1. Mg₄As₂Se [P6̄m2]: DFT (PBEsol) volume of the unit cell (Z = 1) 189.5 Å³
2. PdPt2S6 [P3m1]: r2SCAN+rVV10 unit cell volume 170.6 Å³, number of atoms in the cell 9, volume per atom 18.96 Å³
3. calcium carbide-II: r2SCAN+rVV10 unit cell volume (12 atoms) 190.2 Å³
4. YLaCo₂Si₂ [P4mm]: DFT (PBEsol) volume of the conventional unit cell (6 atoms) 108.4 Å³
5. MgCd₂S₃ [P3̄m1]: DFT (r2SCAN) conventional cell volume 116.6 Å³, number of formula units Z 1
6. Sc₂Au₃Ga₅ [Cmc2₁]: DFT (r2SCAN) volume of the unit cell (40 atoms) 714.4 Å³, volume per atom 17.86 Å³
7. Pb₃SeTe₂ [P3̄m1]: PET-OMat-S (machine-learned potential) unit cell volume 201.2 Å³, number of atoms in the cell 6
8. YNiHgGe2 [I-4m2]: SCAN unit-cell volume (Z = 2) 183.1 Å³
9. KP₃O₈ [C2/m]: DFT (r2SCAN) volume of the unit cell 292.5 Å³, number of formula units Z 2
10. LaScPt₂Ga [I4̄m2]: DFT (r2SCAN) unit-cell volume 210.1 Å³, number of formula units Z 2, volume per atom 21.01 Å³
11. ordered GeTe₀.₅Se₀.₅ [R3̄m]: r2SCANh unit-cell volume (hexagonal axes) 291.1 Å³, number of atoms in the cell 12, volume per atom 24.26 Å³
12. Mo₂WAl₃O₁₂ [C2/m]: DFT (PBEsol) volume of the conventional unit cell 359.5 Å³, number of atoms in the cell 36
13. LaLuAl₂O₆ [P4/mmm]: MACE-MPA-0 (machine-learned potential) volume of the unit cell (10 atoms) 104.6 Å³, volume per atom 10.46 Å³
14. Ta₄NiB [P4/nbm]: DFT (r2SCAN) volume of the conventional unit cell (12 atoms) 174.7 Å³
15. Ba₄SbTe₂I [I4/mmm]: SG4 volume of the unit cell (Z = 2) 675.9 Å³
16. Ni₂Mo [P6₃/mmc]: EAM (force field) unit cell volume 153.4 Å³, number of atoms in the cell 12, volume per atom 12.78 Å³
17. GeSi₅C₆ [Pmm2]: WC volume of the unit cell (Z = 1) 127.9 Å³
18. LuTi₂Ir₂ [Fmmm]: hybrid DFT (HSE06) unit cell volume 376.3 Å³, number of atoms in the cell 20, volume per atom 18.82 Å³
19. Ni10Sn5P3 [P-1]: DFT (r2SCAN) unit-cell volume 514.4 Å³, number of formula units Z 2, volume per atom 14.29 Å³
20. CdScTeS [I4/mmm]: DFT (r2SCAN) volume of the conventional unit cell (Z = 4) 464.0 Å³
21. Pb3GeO5 [P21]: DFT (PBE) unit cell volume (Z = 2) 331.4 Å³, volume per atom 18.41 Å³
22. Y₃Cu₄Si₄ [Immm]: DFT (r2SCAN) volume of the unit cell 368.1 Å³, number of formula units Z 2
23. H2As2ZrO6 [P-3]: DFT (LDA) cell volume (Z = 1) 134.6 Å³
24. Na₅SbO₅ [C2/c]: DFT (r2SCAN) volume of the unit cell 611.6 Å³, number of formula units Z 4
25. LiYI4 [P2/m]: DFT (r2SCAN) unit-cell volume 235.7 Å³, number of formula units Z 1
26. Ba2N2F [C2/c]: DFT (r2SCAN) cell volume V 396.3 Å³, number of atoms in the cell 20, volume per atom 19.82 Å³
27. AlAsO₄ (aluminum arsenate) [Cmcm]: DFT (PBEsol) unit cell volume 253.6 Å³, number of formula units Z 4, volume per atom 10.57 Å³
28. Li₂CuGe₂ [R3̄m]: DFT (r2SCAN) unit-cell volume (hexagonal axes, Z = 3) 215.4 Å³, volume per atom 14.36 Å³
29. TiMo3N4 [Fmm2]: DFT (r2SCAN) volume of the unit cell (Z = 4) 316.8 Å³
30. CrTi₁₅S₃₂ [R3̄m]: r2SCANh unit cell volume (hexagonal axes, Z = 3) 2809 Å³, volume per atom 19.51 Å³
31. Pb₂SnS₃ [Immm]: PET-MAD-S 1.6 (machine-learned potential) volume of the conventional unit cell (12 atoms) 313.6 Å³
32. TiTa₂NbN₄ [P2/m]: MACE-MPA-0 (machine-learned potential) conventional cell volume 84.46 Å³, number of atoms in the cell 8